Simulation summary

Ge/Si0.78125Ge0.21875 on Si0.25Ge0.75(001) by HSE06+SOC → barrier height for electrons going from Ge to Si<sub>0.78125</sub>Ge<sub>0.21875</sub> -0.549 eV, barrier height for holes going from Ge to Si<sub>0.78125</sub>Ge<sub>0.21875</sub> 0.550 eV, calculated band gap of Ge 0.704 eV, calculated band gap of Si<sub>0.78125</sub>Ge<sub>0.21875</sub> 0.705 eV
MgSe0.9375Te0.0625/Hg0.125Cd0.875S0.4375Se0.5625 on InP(001) by HSE06+SOC → barrier height for electrons going from MgSe<sub>0.9375</sub>Te<sub>0.0625</sub> to Hg<sub>0.125</sub>Cd<sub>0.875</sub>S<sub>0.4375</sub>Se<sub>0.5625</sub> -1.428 eV, barrier height for holes going from MgSe<sub>0.9375</sub>Te<sub>0.0625</sub> to Hg<sub>0.125</sub>Cd<sub>0.875</sub>S<sub>0.4375</sub>Se<sub>0.5625</sub> -0.405 eV, calculated band gap of MgSe<sub>0.9375</sub>Te<sub>0.0625</sub> 3.183 eV, calculated band gap of Hg<sub>0.125</sub>Cd<sub>0.875</sub>S<sub>0.4375</sub>Se<sub>0.5625</sub> 1.350 eV